Calculated properties

Calculations on AlCu2Rh in No. 99 with SCAN+rVV10 yield a volume of the unit cell of 49.04 Å³ and a number of formula units Z of 1.

Calculations on Na4FrI5 in No. 12 with r2SCAN+rVV10 yield a volume of the unit cell (20 atoms) of 767.8 Å³ and a volume per atom of 38.39 Å³.

Calculations on Al3Ru in No. 221 with r2SCAN yield a volume of the unit cell (Z = 1) of 56.48 Å³.

Calculations on Ni3Ir3FeGe in No. 99 with PBEsol (remark: not the ground state) yield a volume of the unit cell of 98.84 Å³ and a number of atoms in the cell of 8.

Calculations on Ru13Sn3 in Pm-3m with PET-OMat-S (machine-learned potential) yield a volume of the unit cell (16 atoms) of 244.4 Å³.

Calculations on AlCuZn2Ca2 in No. 63 with PBEsol yield a volume of the unit cell of 450.6 Å³ and a number of formula units Z of 4.

Calculations on BaCdOSe in P63mc with MS1 yield a volume of the unit cell of 206.5 Å³, a number of formula units Z of 2 and a volume per atom of 25.81 Å³.

With GFN1-xTB (tight binding), we obtain for AlGa5As6 in No. 156 a volume of the unit cell of 283.9 Å³, a number of atoms in the cell of 12 and a volume per atom of 23.65 Å³.

Calculations on Heusler GaMnCo2 in No. 225 with N12 yield a volume of the unit cell of 179.3 Å³ and a number of formula units Z of 4.

With PBE+U, we obtain for CuFe4Mn7O16 in No. 21 a volume of the unit cell of 640.1 Å³ and a number of formula units Z of 2.

Calculations on CsSrMnI6 in P1 with r2SCAN+U+rVV10 yield a volume of the unit cell of 792.9 Å³, a number of formula units Z of 2 and a volume per atom of 44.05 Å³.

Calculations on Tl4TeBrF in No. 11 with r2SCAN+rVV10 yield a volume of the unit cell of 430.9 Å³ and a number of formula units Z of 2.

Calculations on AlGaIn2S6 in No. 187 with PET-OMat-S+D3(BJ) (machine-learned potential) yield a volume of the unit cell of 207.5 Å³ and a number of formula units Z of 1.

Calculations on P (phosphorus) in No. 205 with HSE06+D3(BJ) yield a volume of the unit cell of 252.0 Å³ and a number of atoms in the cell of 8.

Calculations on Al2Ga2NP3 in No. 156 with PET-OMat-S (machine-learned potential) yield a volume of the unit cell of 145.6 Å³ and a number of atoms in the cell of 8.

Calculations on Lu2BaO4 in No. 63 with PET-MAD-S 1.6 (machine-learned potential) yield a volume of the unit cell of 418.5 Å³ and a number of formula units Z of 4.

Calculations on ZnCdTe2 in P-4m2 with PBE yield a volume of the unit cell of 129.9 Å³, a number of atoms in the cell of 4 and a volume per atom of 32.47 Å³.

With LDA, we obtain for rock-salt hafnium mononitride a volume of the unit cell (8 atoms) of 89.15 Å³.

With PBEsol, we obtain for Cd5SSe2Te2 in No. 160 a volume of the unit cell (hexagonal axes) of 710.9 Å³ and a number of atoms in the cell of 30.

Calculations on HfZn2SiO6 in No. 146 with r2SCAN yield a volume of the unit cell (hexagonal axes) of 297.6 Å³ and a number of atoms in the cell of 30.

Calculations on rhombohedral germanium monoselenide with MACE-MPA-0 (machine-learned potential) yield a volume of the unit cell (hexagonal axes) of 141.1 Å³ and a number of formula units Z of 3.

Calculations on BiYNa in No. 139 with PBEsol yield a volume of the unit cell (Z = 4) of 379.9 Å³ and a volume per atom of 31.66 Å³.

Calculations on Zn2GeSiP4 in No. 82 with r2SCAN yield a volume of the unit cell (16 atoms) of 309.8 Å³.

With PBE+U, we obtain for Bi3Fe2O7 in No. 9 a volume of the unit cell of 689.3 Å³ and a number of atoms in the cell of 48.